Calculated properties

compound & symmetry & measured & functional & remark & result \\
\hline
NiHfP glass (atomic ratio Ni:Hf:P = 45:31:24) & - & - & r²SCAN & a learned potential made the glass & mass per unit volume 10.4 g cm⁻³ \\
AuRhV6 & Pm-3 & - & r²SCAN & - & theoretical density 9.06 g cm⁻³ \\
MoB-type WB & - & density = 16 g/cm³ (δ, tetragonal), cohesive energy = 7.73 eV per atom (tetragonal, atomization energy from thermochemical data at 298 K) & r²SCAN & - & theoretical density 15.63 g cm⁻³; energy above the convex hull of competing phases -62 meV/atom; cohesive energy E_c 7.46 eV per atom; total density of states (TDOS) at E_F 0.28 per eV per atom \\
Al3CuO5 & P63/mmc & - & r²SCAN & - & theoretical density 4.34 g cm⁻³; energy above the convex hull of competing phases 274 meV/atom; cohesive energy E_c 5.79 eV per atom \\